First-principles data

* orthorhombic AcNiZn2 (Cmcm, orthorhombic): r2SCAN magnetic moment per atom 0.00 μB per atom
* tetragonal ThAsS (P4/nmm, tetragonal): rev-vdW-DF2 magnetic moment per atom 0.00 μB per atom
* orthorhombic YNiAl3 (Pnma, orthorhombic): r2SCAN magnetic moment per atom 0.00 μB per atom
* PbHf2O6 (P42/mnm): r²SCAN+rVV10 magnetic moment per atom 0.00 μB per atom
* tetragonal Ti2Fe2Ir2SnAl (P-4m2, tetragonal): PBEsol+SOC magnetic moment per atom 0.13 μB per atom
* tetragonal Sc2Ni2GeTe (I-42d, tetragonal): r2SCAN magnetic moment per atom 0.00 μB per atom
* monoclinic LiNiUSe3 (P21/m, monoclinic): r2SCAN magnetic moment per atom 0.18 μB per atom
* rhombohedral Mn3CrSe6 (R3, rhombohedral): r2SCAN magnetic moment per atom 1.50 μB per atom
* orthorhombic Al4Ge3Sb4SiO24 (Cmm2, orthorhombic): r²SCAN+rVV10 magnetic moment per atom 0.00 μB per atom
* monoclinic Rb3PuO4(OH)2·H2O (P21/c, monoclinic): r2SCAN magnetic moment per atom 0.07 μB per atom
* tetragonal La3YBi2 (P-4m2, tetragonal): r²SCAN+rVV10 magnetic moment per atom 0.05 μB per atom
* Nb3C2 (Fddd): r2SCAN magnetic moment per atom 0.00 μB per atom
* monoclinic Y5C3P (P21/m, monoclinic): r2SCAN magnetic moment per atom 0.16 μB per atom
* Na4U3TiN8 (C2): r2SCAN magnetic moment per atom 0.00 μB per atom
* Mo3NiPt2 (Pmma): r2SCAN (remark: the magnetic order is undecided) magnetic moment per atom 0.04 μB per atom
* monoclinic InTeS (Pc, monoclinic): r²SCAN+rVV10 magnetic moment per atom 0.00 μB per atom
* tetragonal HfNbN (P4/nmm, tetragonal): r2SCAN magnetic moment per atom 0.00 μB per atom
* PrNiSn2 (Cmcm): r2SCAN (remark: 4f moments left out) magnetic moment per atom 0.00 μB per atom
* rhombohedral Na2SrVCl6 (R3, rhombohedral): r²SCAN+U+rVV10 magnetic moment per atom 0.30 μB per atom
* tetragonal SrAl3B (P4/mmm, tetragonal): r2SCAN magnetic moment per atom 0.00 μB per atom
* βII-Li2FeSiO4: r²SCAN+U magnetic moment per atom 0.00 μB per atom
* trigonal In2CrTe4 (P-3m1, trigonal): r²SCAN+rVV10 (remark: the magnetic order is undecided) magnetic moment per atom 0.00 μB per atom
* LiZrPdIn (F-43m): HSE06 magnetic moment per atom 0.00 μB per atom
* Rb3PuNb2O8 (P-3m1): r²SCAN+U magnetic moment per atom 0.00 μB per atom
* A15 V3Sn: HSE06+D3 (remark: in its own antiferromagnetic order) magnetic moment per atom 0.00 μB per atom
* tetragonal Co2WGa (P4/mmm, tetragonal): r2SCAN magnetic moment per atom 0.00 μB per atom
* tetragonal FeCoPd6 (P4/mmm, tetragonal), biaxially strained by -0.75% in the (001) plane: HSE03 magnetic moment per atom 0.98 μB per atom
* monoclinic Co4Ag3Al (Cm, monoclinic): LDA magnetic moment per atom 0.66 μB per atom
* RbLiRuF6 (P312): r2SCAN magnetic moment per atom 0.22 μB per atom
* orthorhombic YRu2GaC (Cmcm, orthorhombic): r2SCAN magnetic moment per atom 0.07 μB per atom
* tetragonal Sc3Co2Cu (P4/mmm, tetragonal): r2SCAN magnetic moment per atom 0.19 μB per atom
* Rb3Li2AgF9 (P-3m1): r2SCAN magnetic moment per atom 0.07 μB per atom